Calculated properties

Compound  Symmetry  Functional  Magnetic moment [μ_B/atom]
FeRhIrAl  F-43m  r²SCAN  1.2